We ran r2SCAN+rVV10 with HSE06 band edges on cubic SrTiO3(100) with a bcc Cs(100) overlayer (remark: this method failed a lab check: a barrier's change between two metals on one substrate) and found that its ΦBn is 0.113 eV and its ΦBp is 3.22 eV.